Calculated properties

Crystal & Symmetry & Functional & Result \\
\hline
Cr3FeP4 & Pm & r²SCAN with spin–orbit coupling & orbital moments (spins along b, Fe) 0.002 μB \\
VF3·3H2O & R3m & r²SCAN with spin–orbit coupling & orbital moments (spins along c, V) -0.024 μB; orbital moments (spins along a, V) -0.034 μB \\
Cr$_{4}$ZnC$_{2}$P & P$\bar{6}$m2 & r²SCAN with spin–orbit coupling & orbital moments (spins along c, P) 0.003 μB; orbital moments (spins along a, P) 0.000 μB \\
NbCoNi & Cmcm & r²SCAN with spin–orbit coupling & orbital moments (spins along c, Co) 0.054 μB; orbital moments (spins along c, Ni) 0.008 μB \\
FePd$_{2}$Ag & P4/mmm & r²SCAN with spin–orbit coupling & orbital moments (spins along c, Pd) 0.030 μB; orbital moments (spins along a, Pd) 0.029 μB \\
FeNi$_{2}$PtN & P4/mmm & r²SCAN with spin–orbit coupling & orbital moments (spins along c, Ni) 0.009 μB; orbital moments (spins along c, Pt) 0.118 μB; orbital moments (spins along c, N) 0.000 μB \\
CoNi$_{2}$ & C2/c & r²SCAN with spin–orbit coupling & orbital moments (spins along b, Co) 0.077 μB \\
SrBiMnFeO6 & R3 & r²SCAN with spin–orbit coupling & orbital moments (spins along c, Bi) -0.003 μB; orbital moments (spins along a, Bi) -0.004 μB \\
Fe$_{3}$GaC & R$\bar{3}$m & r²SCAN with spin–orbit coupling & orbital moments (spins along c, Fe) 0.055 μB; orbital moments (spins along a, Fe) 0.053 μB \\
HfFe$_{4}$Ir & F$\bar{4}$3m & r²SCAN with spin–orbit coupling & orbital moments (spins along a, Hf) -0.038 μB; orbital moments (spins along a, Fe) 0.072 μB; orbital moments (spins along a, Ir) 0.152 μB \\
Mo2MnGaN & P4/mmm & r²SCAN with spin–orbit coupling & orbital moments (spins along c, Mo) 0.001 μB; orbital moments (spins along a, Mn) 0.038 μB \\
Nb$_{2}$CoRh & P4/mmm & r²SCAN with spin–orbit coupling & orbital moments (spins along c, Co) 0.055 μB; orbital moments (spins along c, Rh) 0.016 μB; orbital moments (spins along a, Co) 0.058 μB; orbital moments (spins along a, Rh) 0.010 μB \\
YNi$_{4}$Pt & Cmmm & r²SCAN with spin–orbit coupling & orbital moments (spins along c, Pt) 0.038 μB; orbital moments (spins along a, Pt) 0.049 μB \\
Sc$_{2}$MnCo$_{3}$ & P6$_{3}$/mmc & r²SCAN with spin–orbit coupling & orbital moments (spins along c, Co) 0.072 μB; orbital moments (spins along a, Co) 0.068 μB \\
FeNiRh & I4mm & r²SCAN with spin–orbit coupling & orbital moments (spins along c, Ni) 0.084 μB; orbital moments (spins along a, Ni) 0.059 μB \\
CoRhGe & P4/nmm & r²SCAN with spin–orbit coupling & orbital moments (spins along [110], Co) 0.056 μB; orbital moments (spins along [110], Rh) 0.006 μB; orbital moments (spins along [1 −1 0], Co) 0.061 μB; orbital moments (spins along [1 −1 0], Rh) 0.006 μB \\
VBe12 & I4/mmm & r²SCAN with spin–orbit coupling & orbital moments (spins along c, V) -0.007 μB; orbital moments (spins along a, V) -0.009 μB \\
Mn$_{6}$FePt & P4/mmm & r²SCAN with spin–orbit coupling & orbital moments (spins along c, Pt) 0.021 μB \\
KCr(C$_{2}$O$_{4}$)$_{2}$·2H$_{2}$O & C2/m & r²SCAN with spin–orbit coupling & orbital moments (spins along b, Cr) -0.026 μB \\
In3V2F9 & R-3c & r²SCAN with spin–orbit coupling & orbital moments (spins along c, V) -0.026 μB; orbital moments (spins along a, V) -0.039 μB \\
VNiRhPd & I$\bar{4}$m2 & r²SCAN with spin–orbit coupling & orbital moments (spins along c, V) -0.018 μB; orbital moments (spins along a, V) -0.010 μB; orbital moments (spins along a, Ni) 0.038 μB \\
CaMnCuAs2 & I-4m2 & r²SCAN with spin–orbit coupling & orbital moments (spins along c, As) 0.002 μB \\
VW$_{2}$Se$_{4}$S$_{2}$ & P3m1 & r²SCAN with spin–orbit coupling & orbital moments (spins along a, V) -0.007 μB \\
Hf$_{2}$FePd$_{9}$ & P4/mmm & r²SCAN with spin–orbit coupling & orbital moments (spins along a, Fe) 0.060 μB \\
Co$_{14}$Al & P4$_{2}$/mnm & r²SCAN with spin–orbit coupling & orbital moments (spins along a, Al) -0.003 μB \\
Ti$_{2}$VPd & Ama2 & r²SCAN with spin–orbit coupling & orbital moments (spins along c, V) -0.024 μB; orbital moments (spins along c, Pd) 0.003 μB; orbital moments (spins along b, V) -0.022 μB; orbital moments (spins along b, Pd) 0.004 μB \\
SrMnFeC$_{2}$ & I$\bar{4}$m2 & r²SCAN with spin–orbit coupling & orbital moments (spins along c, Mn) 0.001 μB \\
Zr$_{3}$Co$_{2}$Au$_{3}$ & P$\bar{6}$2m & r²SCAN with spin–orbit coupling & orbital moments (spins along a, Co) 0.034 μB \\
Co$_{4}$AlS$_{8}$ & F$\bar{4}$3m & r²SCAN with spin–orbit coupling & orbital moments (spins along a, Co) 0.014 μB \\
VRhIrGa & I$\bar{4}$m2 & r²SCAN with spin–orbit coupling & orbital moments (spins along [1 −1 0], V) 0.002 μB; orbital moments (spins along [1 −1 0], Rh) -0.003 μB; orbital moments (spins along c, V) 0.025 μB; orbital moments (spins along c, Rh) 0.000 μB; orbital moments (spins along c, Ir) 0.008 μB \\
Mn3Co2RuAs3 & Amm2 & r²SCAN with spin–orbit coupling & orbital moments (spins along b, Ru) -0.012 μB; orbital moments (spins along a, Co) 0.029 μB; orbital moments (spins along a, Ru) -0.011 μB \\
ZrCoPtZn & F$\bar{4}$3m & r²SCAN with spin–orbit coupling & orbital moments (spins along c, Pt) 0.027 μB; orbital moments (spins along a, Co) 0.044 μB; orbital moments (spins along a, Pt) 0.009 μB \\